Calculated properties

orthorhombic SiSe$_{2}$ [Ibam], ε = +1.5% along [100], all other strain components zero
functional: rev-vdW-DF2
remark: doubtful: it relaxed to a cell whose proportions differ from the given one's by over 8%
theoretical E$_{g}$: 1.47 eV
lab value: unstrained SiSe2 (phase not stated): band gap = 2.4 eV

triclinic RbSe$_{3}$S [P$\bar{1}$]
functional: r2SCAN+rVV10
theoretical E$_{g}$: 0.11 eV

Cs8SeSTe2 [P2/m], on the lattice of Rb8SeSTe2
functional: r2SCAN50
theoretical E$_{g}$: 4.86 eV

monoclinic MgMnF$_{4}$ [C2/c]
functional: HSE06
theoretical E$_{g}$: 5.60 eV

LuAsO4 [I41/amd]
functional: HSE06
theoretical E$_{g}$: 5.98 eV

delta-Er2S3 [P21/m], on the r2SCAN structure
functional: r2SCAN+U, with Er³⁺ and U = 5 eV
theoretical E$_{g}$: 1.69 eV
lab value: band gap = 2.58 eV (monoclinic, single crystal)

rhombohedral LiIrS$_{2}$ [R$\bar{3}$m]
functional: LDA
theoretical E$_{g}$: 0.92 eV

Ba6IrO2 [C2/m]
functional: r2SCAN+rVV10
theoretical E$_{g}$: 0.00 eV

Ni2Te [P-3m1]
functional: r2SCAN+rVV10
theoretical E$_{g}$: 0.00 eV

rhombohedral Y$_{3}$N$_{2}$ [R$\bar{3}$m]
functional: HSE06
theoretical E$_{g}$: 0.00 eV

α-KNO3 [Pnma]
functional: HSE06
theoretical E$_{g}$: 4.96 eV

α-quartz SiO$_{2}$
functional: PBEsol
theoretical E$_{g}$: 5.70 eV
lab value: band gap = 9.0 eV (quartz, approximate)

AlVBO4 [Imma]
functional: HSE06
theoretical E$_{g}$: 3.00 eV

U(HPO3)2 [P-3m1]
functional: HSE06
theoretical E$_{g}$: 3.37 eV

ZnC2O4 [P21/c]
functional: HSE06
theoretical E$_{g}$: 5.18 eV

rhombohedral GeZrO$_{3}$ [R3m]
functional: r2SCAN-L
theoretical E$_{g}$: 3.74 eV

monoclinic SrMgF$_{4}$ [P2$_{1}$], at the r2SCAN geometry
functional: HSE06
theoretical E$_{g}$: 9.09 eV

tetragonal ordered NaSrZn$_{0.5}$Hg$_{0.5}$Bi [P$\bar{4}$m2], (1+1) SL
functional: TM
theoretical E$_{g}$: 0.20 eV

tetragonal SeO$_{3}$ [P$\bar{4}$2$_{1}$c]
functional: GW (G0W0 from r2SCAN)
theoretical E$_{g}$: 5.51 eV

monoclinic Na$_{3}$MnNp$_{2}$Se$_{6}$ [C2/m]
functional: HSE06
theoretical E$_{g}$: 1.46 eV

PbSnTeSe [Pm], 1 + 1 superlattice
functional: MN15
theoretical E$_{g}$: 1.80 eV

tetragonal Ba$_{2}$TiSe$_{4}$ [I4/mmm], (100)-oriented surface, 7.4 Å thin film
functional: optB88-vdW
remark: doubtful: the gap is so narrow that the bands may be crossed or inverted
theoretical E$_{g}$: 0.09 eV

YHfNi2Al4 [Amm2], (010) surface, 6.1 Å film
functional: PBEsol
theoretical E$_{g}$: 0.00 eV

cubic HfAuZn$_{2}$ [F$\bar{4}$3m], keeping the HfPdZn$_{2}$ lattice
functional: HSE06
theoretical E$_{g}$: 0.00 eV